At the G₀W₀@r²SCAN level, Ba2Ag2HfSe5 in #12 (start: r²SCAN) shows a minimum direct gap from r²SCAN-based G₀W₀ of 1.52 eV and an Eg,dir − Eg (G0W0 on r2SCAN) of 0.34 eV.